DFT results

InMg₂AgS₄ in Cm by DFT (r2SCAN) → energy above hull 37 meV/atom, cohesive energy 3.65 eV/atom, density 3.52 g/cm³
non-crystalline ZnO–SiO₂–B₂O₃ (41.7 mol% ZnO, 39.3 mol% SiO₂, 19 mol% B₂O₃) by DFT (r2SCAN) (remark: a learned potential made the glass) → static dielectric constant 6.08
AgAlS₂ (101) (I4̄2d) grown on BN (0001) (P6₃/mmc) by r2SCAN+rVV10 → work of separation 0.28 J/m², shortest distance across 3.20 Å, interface dipole 0.37 eV
GdZnAsO in P4/nmm by DFT-PBEsol → magnetic moment 1.75 μB/atom